Cu$_5$Zn$_3$ (space group No. 123)
functional: r2SCAN
dip position in the reflection spectrum: 400 nm
reflectance R(λ$_{dip}$): 31 %